DFT results

HgCd2S3 [Cc] by r²SCAN+rVV10 -> magnetic moment per formula unit 0.00 μB
Fe10Al [I4/mmm] by r2SCAN meta-GGA -> magnetic moment per formula unit 25.77 μB
Rb2NaYH6 [Fm-3m] by r2SCAN meta-GGA -> magnetic moment per formula unit 0.00 μB
Pa2PI2 [P-3m1] by r²SCAN+rVV10 -> magnetic moment per formula unit 1.09 μB